First-principles data

| formula | symmetry | method | result |
|---|---|---|---|
| Sn3ZrS3Se5 | Cm | MACE-MPA-0+D3(BJ) (machine-learned potential) | unit cell volume 582.4 Å³; number of formula units Z 2 |
| LaAgSn2 | Cmcm | r²SCAN | unit cell volume 427.4 Å³; number of atoms in the cell 16 |
| Co<sub>2</sub>Hf<sub>2</sub>NbN<sub>5</sub> | P2<sub>1</sub>/m | r²SCAN | unit cell volume (40 atoms) 432.8 Å³ |
| hexagonal close-packed niobium | - | GGA-PBEsol | unit cell volume (2 atoms) 35.91 Å³; volume per atom 17.96 Å³ |
| cristobalite-like GeSe2 | I-42d | PET-OMat-S (machine-learned potential) | unit cell volume 359.1 Å³; number of atoms in the cell 12 |
| Cu2HgSiS4 | I-42m | PET-OMAD-S (machine-learned potential) | unit cell volume (Z = 2) 299.9 Å³; volume per atom 18.74 Å³ |
| Sc<sub>2</sub>InYN<sub>4</sub> | Cm | PET-OMat-S (machine-learned potential) | unit cell volume (16 atoms) 203.6 Å³ |
| SrYPt2Zn2 | P-3m1 | PET-OMat-S (machine-learned potential) | unit cell volume 133.3 Å³; number of formula units Z 1 |